Simulation summary

When Sc$_{6}$Si$_{2}$Te$_{3}$Se in #5 is calculated with r2SCAN+SOC, the unit cell volume is 553.7 Å³ and the number of formula units Z is 2.

When Co$_{2}$RuNiCu$_{3}$ in #42 is calculated with r2SCAN, the unit cell volume (Z = 4) is 324.1 Å³.

We ran PET-MAD-S 1.6 (machine-learned potential) on MgHg$_{2}$SeTe$_{2}$ in #8 and found that its unit cell volume is 393.4 Å³ and its number of atoms in the cell is 12.

When In$_{5}$P$_{2}$N$_{2}$Sb in #8 is calculated with PET-OMat-S (machine-learned potential), the unit cell volume is 463.5 Å³ and the number of formula units Z is 2.

When ordered PbS0.25Se0.25Te0.5 in Pmmm, no. 47 is calculated with PBEsol, the unit cell volume (8 atoms) is 243.7 Å³ and the volume per atom is 30.46 Å³.

When Os$_{2}$Al$_{3}$ in #139 is calculated with PET-MAD-S 1.6 (machine-learned potential), the unit cell volume is 136.8 Å³ and the number of formula units Z is 2.

We ran rev-vdW-DF2 on SnSSe in Pm and found that its unit cell volume is 295.7 Å³, its number of atoms in the cell is 12 and its volume per atom is 24.64 Å³.

When δ′-dititanium nitride is calculated with SevenNet-0 (machine-learned potential), the unit cell volume is 152.6 Å³ and the number of atoms in the cell is 12.

When Ni$_{9}$AlSn$_{2}$ in #123 is calculated with PET-OMat-S (machine-learned potential), the unit cell volume is 148.2 Å³ and the number of formula units Z is 1.

We ran PBE on Li$_{6}$CdCl$_{8}$ in #225 and found that its unit cell volume is 1145 Å³ and its number of formula units Z is 4.

We ran MACE-MPA-0 (machine-learned potential) on L12 MnNi$_{3}$ and found that its unit cell volume is 45.77 Å³, its number of atoms in the cell is 4 and its volume per atom is 11.44 Å³.

When Y$_{2}$Fe$_{2}$O$_{7}$ in #227 is calculated with r2SCAN+U, the unit cell volume is 1006 Å³ and the number of atoms in the cell is 88.

We ran PET-MAD-S 1.6 (machine-learned potential) on Sr$_{3}$Mg$_{3}$CdLa in #107 and found that its unit cell volume (Z = 4) is 1103 Å³.

We ran GFN1-xTB (tight binding) on Pd7Al in I4/mmm and found that its unit cell volume is 246.7 Å³ and its number of formula units Z is 2.

When rock-salt tin telluride in #225 is calculated with PET-OMat-S (machine-learned potential), the unit cell volume (Z = 4) is 262.7 Å³ and the volume per atom is 32.84 Å³.

When CaAl$_{2}$P$_{2}$ in #166 is calculated with HSE06, the unit cell volume (hexagonal axes) is 320.1 Å³ and the number of atoms in the cell is 15.